First-principles data

1. ordered Sc0.5Al0.5N [C2/m, monoclinic]: PBEsol on HSE06 bands with spin–orbit coupling 300 K electron mobility averaged over x, y and z 158.8 cm² V⁻¹ s⁻¹, μp at room temperature (isotropic average) 187.7 cm² V⁻¹ s⁻¹
2. ordered Ge0.125Si0.875 [I-42m, tetragonal], (001) biaxial strain, ε = +3%: PBEsol on HSE06 bands with spin–orbit coupling (remark: doubtful) 300 K electron mobility averaged over x, y and z 1999 cm² V⁻¹ s⁻¹, average electron mobility in the strained plane at room temperature 2773 cm² V⁻¹ s⁻¹, electron mobility μ⊥ (perpendicular to the strained plane, T = 300 K) 449.4 cm² V⁻¹ s⁻¹, μp at room temperature (isotropic average) 8210 cm² V⁻¹ s⁻¹, average hole mobility in the strained plane at room temperature 7240 cm² V⁻¹ s⁻¹
3. Al2 In1 N1 P2 [I-4m2, tetragonal], -3% strain applied along the [001] axis: PBEsol on HSE06 bands with spin–orbit coupling 300 K electron mobility averaged over x, y and z 1590 cm² V⁻¹ s⁻¹, μe along the stress axis at room temperature 2098 cm² V⁻¹ s⁻¹, average μe perpendicular to the stress direction at room temperature 1337 cm² V⁻¹ s⁻¹, μp at room temperature (isotropic average) 147.8 cm² V⁻¹ s⁻¹, μp (∥ stress, 300 K) 92.51 cm² V⁻¹ s⁻¹, μp (⊥ stress, avg., 300 K) 175.4 cm² V⁻¹ s⁻¹
4. Se2 Te1 [C2, monoclinic]: PBEsol on HSE06 bands with spin–orbit coupling 300 K electron mobility averaged over x, y and z 604.0 cm² V⁻¹ s⁻¹, μp at room temperature (isotropic average) 122.8 cm² V⁻¹ s⁻¹
5. wurtzite BeS [P6_3mc, hexagonal], (11-20) biaxial strain, ε = -1.5%: PBEsol on HSE06 bands with spin–orbit coupling (remark: doubtful) 300 K electron mobility averaged over x, y and z 638.4 cm² V⁻¹ s⁻¹, average electron mobility in the strained plane at room temperature 703.4 cm² V⁻¹ s⁻¹, electron mobility μ⊥ (perpendicular to the strained plane, T = 300 K) 508.2 cm² V⁻¹ s⁻¹
6. Ge1 Mg1 N2 [P3m1, trigonal]: PBEsol on HSE06 bands with spin–orbit coupling 300 K electron mobility averaged over x, y and z 618.8 cm² V⁻¹ s⁻¹, μe in the basal plane at room temperature 667.8 cm² V⁻¹ s⁻¹, electron mobility (∥ c, 300 K) 520.8 cm² V⁻¹ s⁻¹, μe along the stress axis at room temperature 520.8 cm² V⁻¹ s⁻¹, average μe perpendicular to the stress direction at room temperature 667.8 cm² V⁻¹ s⁻¹
7. SrP [P-6m2]: PBEsol on HSE06 bands with spin–orbit coupling 300 K electron mobility averaged over x, y and z 105.4 cm² V⁻¹ s⁻¹, μe in the basal plane at room temperature 50.70 cm² V⁻¹ s⁻¹, electron mobility (∥ c, 300 K) 214.8 cm² V⁻¹ s⁻¹, μp at room temperature (isotropic average) 41.97 cm² V⁻¹ s⁻¹, basal-plane hole mobility at room temperature 34.45 cm² V⁻¹ s⁻¹, 300 K hole mobility along the crystallographic c axis 57.02 cm² V⁻¹ s⁻¹
8. wurtzite ZnTe [P6_3mc, hexagonal], applied [1-100]–[11-20] shear of +3.6%: PBEsol on HSE06 bands with spin–orbit coupling 300 K electron mobility averaged over x, y and z 1254 cm² V⁻¹ s⁻¹, μp at room temperature (isotropic average) 182.6 cm² V⁻¹ s⁻¹; vs experiment: unstrained ZnTe (zinc blende, F-43m): hole mobility 100 cm²/(V s) (approximate); unstrained ZnTe (zincblende, F-43m): electron mobility 340 cm²/(V s) (300 K, intrinsic)